Simulation summary

Task: estimate the r²SCAN+rVV10 result for La7Ta3W4O30 (P-1).
Answer: unit cell volume (44 atoms) 573.3 Å³ and volume per atom 13.03 Å³

Q: What does PBEsol give for TiCoCu (Cmcm)?
A: The cell volume is 146.6 Å³ and the number of atoms in the cell is 12.

Task: estimate the SG4 result for TiRhAg (C2/c).
Answer: unit cell volume (12 atoms) 182.0 Å³

Q: What does r2SCAN give for Gd4O4(BO3)Cl (P21/c)?
A: The volume of the unit cell is 760.2 Å³, the number of atoms in the cell is 52 and the volume per atom is 14.62 Å³.

Q: What does MACE-MPA-0+D3(BJ) (machine-learned potential) give for Bi2OSe2 (C2/m)?
A: The unit cell volume (Z = 4) is 490.0 Å³ and the volume per atom is 24.50 Å³.

Q: What does r2SCAN give for CdPd5AlGa (I4mm)?
A: The unit cell volume (16 atoms) is 241.7 Å³.

Task: estimate the PET-OMAD-S (machine-learned potential) result for CuAg2C3N3S3 (Cm).
Answer: conventional cell volume 474.2 Å³ and number of formula units Z 2

Task: estimate the HSE06 result for Th3PaO8 (R-3m).
Answer: unit cell volume (hexagonal axes, Z = 3) 515.5 Å³ and volume per atom 14.32 Å³

Q: What does rev-vdW-DF2 give for ZrMo2Se8 (C2/m)?
A: The unit cell volume (Z = 2) is 560.5 Å³.

Q: What does PET-OMat-S (machine-learned potential) give for Mg4ZnCd3In4 (P-43m)?
A: The unit cell volume (12 atoms) is 300.1 Å³.

Q: What does LDA give for ZnBr2 (I41/acd)?
A: The unit cell volume is 2556 Å³, the number of atoms in the cell is 96 and the volume per atom is 26.63 Å³.

Q: What does r²SCAN+rVV10+SOC give for C22H12Se4 (P-1)?
A: The unit cell volume is 864.2 Å³ and the number of atoms in the cell is 76.

Q: What does r2SCAN give for TaAg3 (Pm-3m)?
A: The cell volume is 70.56 Å³, the number of atoms in the cell is 4 and the volume per atom is 17.64 Å³.

Task: estimate the PBEsol result for ZrTi4 (I4/m).
Answer: volume of the conventional unit cell 177.7 Å³ and number of atoms in the cell 10

Task: estimate the SCAN result for ScAuAg (I4mm).
Answer: cell volume V 108.3 Å³ and number of atoms in the cell 6

Task: estimate the r²SCAN+rVV10 result for PbSb2S4 (R-3m).
Answer: cell volume (hexagonal axes, 21 atoms) 521.0 Å³

Task: estimate the PBEsol result for HfZr3O8 (Pm).
Answer: cell volume V 118.6 Å³ and number of atoms in the cell 12

Task: estimate the r2SCAN result for Sc2Au2Zn3 (C2/m).
Answer: unit-cell volume (14 atoms) 245.6 Å³

Q: What does PBEsol give for La2Ru2GeSi (P4mm)?
A: The unit cell volume is 126.5 Å³ and the number of atoms in the cell is 6.

Task: estimate the PBE result for SiGe (P-3m1).
Answer: volume of the conventional unit cell 88.25 Å³ and number of formula units Z 2

Q: What does PBEsol give for MoNi4 (R-3m)?
A: The conventional cell volume (hexagonal axes, Z = 3) is 173.1 Å³.

Q: What does LDA give for Ag2HgSnS2Se2 (Fmm2)?
A: The cell volume V is 795.7 Å³, the number of atoms in the cell is 32 and the volume per atom is 24.87 Å³.

Task: estimate the SevenNet-0 (machine-learned potential) result for Sc2IrNi3 (R-3m).
Answer: conventional cell volume (hexagonal axes) 260.5 Å³ and number of atoms in the cell 18

Q: What does r2SCAN give for Sn2Sb12P7 (P-3)?
A: The unit cell volume is 558.6 Å³ and the number of formula units Z is 1.

Q: What does HSE06 give for Zr4GaN2S (P-6m2)?
A: The unit cell volume (Z = 1) is 122.7 Å³.

Q: What does r²SCAN+U give for FrFeF6 (R-3m)?
A: The unit cell volume (hexagonal axes, Z = 3) is 435.6 Å³.

Task: estimate the BEEF-vdW result for RbKCaH4 (I4mm).
Answer: conventional cell volume (Z = 2) 297.7 Å³ and volume per atom 21.26 Å³

Task: estimate the HISS result for UGe3 (Pm-3m).
Answer: volume of the conventional unit cell (4 atoms) 71.11 Å³

Task: estimate the PBEsol result for Cs3Ba7N (P4/mbm).
Answer: conventional cell volume 1365 Å³ and number of formula units Z 2

Q: What does r2SCAN give for ScCoGa4Ge (P4/mmm)?
A: The conventional cell volume (Z = 1) is 111.8 Å³.

Task: estimate the SevenNet-0 (machine-learned potential) result for VTaCoSi2 (I-4m2).
Answer: unit-cell volume (10 atoms) 145.2 Å³

Task: estimate the TM result for MgAuP (P4/nmm).
Answer: cell volume V (Z = 2) 104.2 Å³